First-principles data

Within DFT-r2SCAN, a C–Hf defect pair (C_{O}–Hf_{Ga}) in monoclinic gallia (remark: the host may rearrange around C_O–Hf_Ga(+3); the host may rearrange around C_O(+2)) is found to have a binding energy (positive if they attract) (C_O(+2) + Hf_Ga(+1) → C_O–Hf_Ga(+3)) of -1.16 eV.

Si on As's site next to Si on Ga's site in zinc-blende GaAs [F-43m] was studied in DFT-HSE06, where its binding energy (positive if they attract) (Fermi level at the valence band's top) equals 0.61 eV, its binding energy (positive if they attract) (Fermi level at mid-gap) equals 0.61 eV, its binding energy (positive if they attract) (Fermi level at the conduction band's bottom) equals 0.61 eV and its binding energy (positive if they attract) (between neutral defects) equals 1.96 eV.

A Mg–W defect pair (Mg_{Zn}–W_{In}) in indium gallium zinc oxide (InGaZnO4) [#10] (ordered alloy structure) was studied in DFT-r2SCAN (remark: Mg_Zn–W_In(+3) may not be converged; W_In(+3) may not be converged), where its binding energy (positive if they attract) (Mg_Zn(0) + W_In(+3) → Mg_Zn–W_In(+3)) equals 0.03 eV.

An Al–Al defect pair (Al_{Zr}–Al_{Zr}) in hafnium zirconate (HfZrO4) [#7] (ordered alloy structure) was studied in DFT-HSE06, where its binding energy (positive if they attract) (Fermi level at mid-gap) equals 0.15 eV and its binding energy (positive if they attract) (Fermi level at the conduction band's bottom) equals 0.15 eV.

Within DFT-HSE06, a Mg–S defect pair (Mg_{Zn}–S_{O}) in wurtzite zinc(II) oxide [#186] (remark: the host may rearrange around S_O(+2)) is found to have a binding energy (positive if they attract) (Mg_Zn(0) + S_O(+2) → Mg_Zn–S_O(+2)) of -0.34 eV.

A Ti–vacancy defect pair (Ti_{Hf}–V_{Hf}) in hafnium dioxide (HfO2) [#29] was studied in DFT-HSE06 (remark: Ti_Hf–v_Hf(+2) can rearrange into a lower defect; the host may rearrange around Ti_Hf–v_Hf(+2); Ti_Hf–v_Hf can rearrange into a lower defect; the host may rearrange around Ti_Hf(+2); v_Hf(0) can rearrange into a lower defect; the host may rearrange around v_Hf(0); v_Hf can rearrange into a lower defect), where its binding energy (positive if they attract) (Ti_Hf(+2) + v_Hf(0) → Ti_Hf–v_Hf(+2)) equals 0.62 eV.

B on Si's site next to interstitial O in β-Si3N4 [P63/m] was studied in DFT-HSE06 (remark: B_Si–O_i can rearrange into a lower defect), where its binding energy (positive if they attract) (B_Si(-1) + O_i(0) → B_Si–O_i(-1)) equals 0.67 eV.

A Zn–C defect pair (Zn_{Si}–C_{i}) in diamond cubic elemental silicon [#227] was studied in DFT-r2SCAN (remark: Zn_Si–C_i(0) can rearrange into a lower defect; Zn_Si–C_i(0) has rearranged away from the named sites; the host may rearrange around Zn_Si–C_i(0); Zn_Si–C_i can rearrange into a lower defect), where its binding energy (positive if they attract) (Zn_Si(-1) + C_i(+1) → Zn_Si–C_i(0)) equals 2.39 eV.

Within DFT-HSE06, an Al–B defect pair (Al_{Si}–B_{Si}) in zircon-type hafnium orthosilicate (remark: the host may rearrange around Al_Si–B_Si(+1); Al_Si–B_Si can rearrange into a lower defect) is found to have a binding energy (positive if they attract) (Al_Si(0) + B_Si(+1) → Al_Si–B_Si(+1)) of 0.53 eV.

A Mg–Sc defect pair (Mg_{Zr}–Sc_{Zr}) in baddeleyite (zirconium oxide) was studied in DFT-HSE06 (remark: the host may rearrange around Mg_Zr–Sc_Zr(0); the host may rearrange around Mg_Zr(+1)), where its binding energy (positive if they attract) (Mg_Zr(+1) + Sc_Zr(-1) → Mg_Zr–Sc_Zr(0)) equals 0.79 eV.

Within DFT-HSE06, an As–Ga defect pair (As_{Si}–Ga_{Si}) in 4H-carborundum is found to have a binding energy (positive if they attract) (Fermi level at the valence band's top) of 0.23 eV, a binding energy (positive if they attract) (Fermi level at mid-gap) of 0.46 eV, a binding energy (positive if they attract) (Fermi level at the conduction band's bottom) of 0.46 eV and a binding energy (positive if they attract) (between neutral defects) of 3.37 eV.

Within DFT-HSE06, a S–N defect pair (S_{N}–N_{i}) in wurtzite aluminium nitride is found to have a binding energy (positive if they attract) (S_N(+1) + N_i(0) → S_N–N_i(+1)) of -0.44 eV and a binding energy (positive if they attract) (S_N(+1) + N_i(-1) → S_N–N_i(0)) of 0.84 eV.

A Si–vacancy defect pair (Si_{In}–V_{O}) in c-indium sesquioxide was studied in DFT-HSE06, where its binding energy (positive if they attract) (Fermi level at the host's own trapped hole's level) equals 0.57 eV, its binding energy (positive if they attract) (Fermi level at mid-gap) equals 0.57 eV, its binding energy (positive if they attract) (Fermi level at the conduction band's bottom) equals 0.49 eV and its binding energy (positive if they attract) (between neutral defects) equals 0.49 eV.

Within DFT-HSE06, a Nb–vacancy defect pair (Nb_{Ti}–V_{Ti}) in anatase (titania) is found to have a binding energy (positive if they attract) (Nb_Ti(+1) + v_Ti(-4) → Nb_Ti–v_Ti(-3)) of 0.57 eV.

B on Si's site next to P on Si's site in Si2N2O [Cmc21] was studied in DFT-r2SCAN (remark: some electrons of B_Si–P_Si(-4) may be the host's own; B_Si–P_Si(-4) may not be converged; the host may rearrange around B_Si–P_Si(-4); some electrons of P_Si(-3) may be the host's own), where its binding energy (positive if they attract) (B_Si(-1) + P_Si(-3) → B_Si–P_Si(-4)) equals -1.22 eV.

Within PBE0, a N–Y defect pair (N_{O}–Y_{Zr}) in zircon-type ZrSiO4 (remark: N_O–Y_Zr(+4) may not be converged; the host may rearrange around N_O–Y_Zr(+4); N_O(+5) can rearrange into a lower defect; N_O(+5) may not be converged; the host may rearrange around N_O(+5)) is found to have a binding energy (positive if they attract) (N_O(+5) + Y_Zr(-1) → N_O–Y_Zr(+4)) of 1.90 eV.